Formula, Space group, Theory, Unit cell volume (32 atoms) [Å³], Volume per atom [Å³]
Zn₂AgCu₃Si₂Se₈, "C2, #5", r2SCAN, 699.7, 21.87